Formula, Symmetry, Theory, Result
orthorhombic Ag1 O3 P1, Pnma, DFT-r2SCAN, distance to the next valence band 0.37 eV
monoclinic Cs3 Ga1 Ge2 O7, C2/c, r2SCAN shifted to the HSE06 gap, refractive index at 589 nm (at 4° from c) 1.68; refractive index at 589 nm (along b) 1.69; refractive index at 589 nm (nearly perpendicular to the bc plane) 1.70
hexagonal ordered MoTe1.5Se0.5, P-6m2, r2SCAN+rVV10, field gradient Vzz (Se) -11.4 ×10²¹ V/m²; field gradient's asymmetry (Se) 0.00
monoclinic Ba1 Na1 S3 Sb1, P21/c, DFT-r2SCAN, computed band gap 2.34 eV
tetragonal Cl6 In1 Se1 Tl1, I-4, DFT-PBEsol, volume 25.7 Å³ per atom
Ba2Zn5Ge, Cmcm, DFT-r2SCAN, mean Bader basin volume (Ba) 26.5 Å³; mean Bader basin volume (Zn) 20.8 Å³; mean Bader basin volume (Ge) 31.3 Å³
monoclinic Bi1 Br6 Cr1, C2, DFT-HSE06, computed least direct gap 2.69 eV; computed band gap with spin-orbit coupling 2.45 eV
monoclinic C12H8F2N2, P21/c, r2SCAN+SOC, valence spin splitting 0.00 meV; valence spin splitting coefficient α 0.00 eV Å; conduction spin splitting 0.00 meV; conduction spin splitting coefficient α 0.00 eV Å